{"formula": "mercury gallium selenide (HgGa2Se2)", "sg": "R-3m", "xc": "a fit to the RPA's screening (on r2SCAN's bands)", "inverse screening length μ [Å⁻¹]": 1.18}